DFT results

ZnMnIrO6 (space group P-31c) by r2SCAN+U -> bulk modulus K 155 GPa
La$_{2}$Y$_{2}$Ag (space group I4/mmm, tetragonal) by r²SCAN -> bulk modulus K 40 GPa
Ba3Au4In4 (space group Immm) by r²SCAN -> bulk modulus K 50 GPa
Zn$_{2}$V$_{2}$Se$_{3}$S$_{3}$ (space group Pm, monoclinic) by MACE-MPA-0 (machine-learned potential) -> bulk modulus K 34 GPa